With SevenNet-l3i5 (machine-learned potential), we obtain for AlNi₅Mn (space group P4/mmm) (remark: not the ground state) a K_0 of 150 GPa.
Calculations on Cr3Al2Ga2 (space group Cmmm) with PET-OMat-S (machine-learned potential) yield a Voigt–Reuss–Hill shear modulus of 59.43 GPa, an aggregate Young's modulus Y (VRH) of 155.9 GPa, a Poisson's ratio (Hill) of 0.312, a speed of sound (longitudinal, polycrystalline) of 6.114 km s⁻¹, a S-wave velocity of the polycrystalline material of 3.197 km s⁻¹ and a Debye temperature from elastic wave velocities of 439.1 K.
Calculations on SrSn3Br8 (space group R-3m) with r2SCAN+rVV10 shifted to the HSE06 gap yield a long-wavelength refractive index of 2.16, an ε_inf of 4.68, a refractive index at 589 nm of 2.28, a long-wavelength refractive-index anisotropy of 0.090, a birefringence (λ = 589 nm) of 0.096 and an Abbe number V_d of 13.
Calculations on Fe(In) in InBi₃O₆ (space group R3̄) (site 3a at 0 0 0) with r2SCAN with HSE06 band edges (remark: further charges may be stable) yield an ε(+2/+1) − E_v of 0.86 eV, an E_c − ε(+2/+1) of 2.52 eV, an ε(+1/0) − E_v of 1.00 eV, an E_c − ε(+1/0) of 2.39 eV, an ε(0/-1) − E_v of 2.51 eV and an E_c − ε(0/-1) of 0.88 eV.
With DFT-r2SCAN, we obtain for MnZnN (space group R3m) an unscreened free-electron (Drude) plasma energy of 3.24 eV, an energy of the lowest plasmon mode of 11.36 eV, a fraction of incident sunlight absorbed by an opaque specimen of 52 %, a T_vis of a 10 nm film of 29 % and an absorptive part ε_2 of the interband dielectric function averaged from 800 to 2500 nm of 21.
With DFT-r2SCAN, we obtain for a (112̄1)-oriented InCuPr surface (space group P6̄2m) (terminated by 2 Cu over 2 Pr) an E_vac − E_F of 3.24 eV.
Calculations on zeolite Li-ABW (LiAlSiO₄·H₂O) with DFT-r2SCAN yield an avg. on-site spring constant k of Li of 83 N/m, an avg. on-site spring constant k of Al of 472 N/m, an avg. on-site spring constant k of H of 279 N/m, an avg. on-site spring constant k of Si of 771 N/m and an avg. on-site spring constant k of O of 394 N/m.
With DFT-PBEsol, we obtain for NbCu2CoAl2 (space group Pmma) a computed bandgap energy of 0.00 eV.
Calculations on Ba₃Ge₆O₉N₄ (space group P3) with DFT-r2SCAN yield a Ba RMS displacement per axis at 298 K of 0.098 Å, a Ge RMS displacement per axis at 298 K of 0.073 Å, an O RMS displacement per axis at 298 K of 0.106 Å and a N RMS displacement per axis at 298 K of 0.100 Å.
Calculations on AgCuIn2Te4 (space group I-42m) with r2SCAN+rVV10 yield an E above hull of 4 meV per atom, a cohesive energy of the solid of 3.15 eV/atom, a theoretical density of 6.00 g/cm^3 and a ΔE_f with SOC of -0.318 eV/atom.
With r2SCAN+rVV10, we obtain for TaRb₂Br₄F₂ (space group C2/m) a m_e* along b of 9.3 mₑ and a conduction-band effective mass along a of 13 mₑ.
With r2SCAN+rVV10 with HSE06 band edges, we obtain for P63mc CdS(11-20) on Pnma P2O5(100) a valence-band edge of the film above that of the substrate of 4.47 eV and a conduction-band edge of the film above that of the substrate of -0.95 eV.
Calculations on LaNi2Ga3 (space group P6/mmm) with DFT-r2SCAN yield a La 5d partial density of states at the Fermi level per eV per La atom of 0.61, a La 4f partial density of states at the Fermi level per eV per La atom of 0.082, a Ni 3d partial density of states at the Fermi level per eV per Ni atom of 0.63, a Ga 4s partial density of states at the Fermi level per eV per Ga atom of 0.024 and a Ga 4p partial density of states at the Fermi level per eV per Ga atom of 0.36.
With DFT-r2SCAN, we obtain for AmCu₂LaSrO₆ (space group I4mm) a ΔE to next VB (same spin) of 0.06 eV.
Calculations on Cd₅Rh₂ (space group Pbam) with DFT-r2SCAN yield a volume of 18.9 Å³/atom.
With DFT-HSE06, we obtain for YPt2Cu (space group P4/mmm) (on the lattice of YPt2Pd) a computed bandgap energy of 0.00 eV.
Calculations on Zr₃Li₁₄K₂O₁₄ (space group Immm) with DFT-r2SCAN yield an average Bader volume of K of 20.4 Å^3, an average Bader volume of Li of 2.9 Å^3, an average Bader volume of Zr of 10.1 Å^3 and an average Bader volume of O of 17.1 Å^3.
With DFT-r2SCAN, we obtain for Ru₂OF₅ (space group P3₁21) a m_e* (DOS) of 5.5 mₑ, a N_c at 300 K of 3.2e+20 per cm³, a gap to the next-higher conduction band in the same spin channel of 0.01 eV, an E_CBM(opposite spin) − E_CBM of 0.02 eV, a m_h* of 9.4 mₑ and a DOS effective mass m*_DOS (holes) of 7.2 mₑ.
With RPA@r2SCAN, we obtain for V (space group Im3̄m) (started as R-3m) a structural energy difference ΔE relative to the bcc phase of 0.40 meV per atom.
With DFT-r2SCAN, we obtain for Nd₂O₄ (space group C2/m) (at 600 K) a grain-interior phonon thermal conductivity parallel to a at 100 nm grain size of 4.5 W/m-K, a phonon thermal conductivity in the b direction inside one 100 nm grain of 4.2 W/m-K and a κ_L along c in a single 100 nm grain of 3.1 W/m-K.
With DFT-r2SCAN, we obtain for a (011)-oriented Pd₉Zr₅P₇ surface (space group Amm2) (terminated by Pd over P and Pd and, on the other side, terminated by P over Pd) a mean E_surf of 1.55 J m-2 and an isotropic part of the mean tensile surface stress of 1.6 N/m.
Calculations on the Al₂O₃/Re₃Mn interface with r2SCAN with HSE06 band edges (remark: a learned potential made the glass; doubtful) yield a Schottky barrier Φ_p of 4.167 eV.
With r2SCAN+rVV10, we obtain for SiSe₂(110)/NbBO₄(110) a W_sep of 0.13 J m-2, a minimum distance across the interface d_min of 3.05 Å and an interface dipole potential of -0.35 eV.
Calculations on a-Si₀.₆₁Y₀.₃₉O₁.₁₆N₀.₄₃ with r2SCAN+rVV10 (remark: a learned potential made the glass; this method failed its lab check; its conductivities tend to be low) yield a κ_AF at 100 K of 0.392 W/m-K, a κ_AF at 150 K of 0.541 W/m-K, a κ_AF at 200 K of 0.646 W/m-K, a κ_AF at 250 K of 0.722 W/m-K, a κ_AF at 400 K of 0.855 W/m-K and a κ_AF at 500 K of 0.902 W/m-K.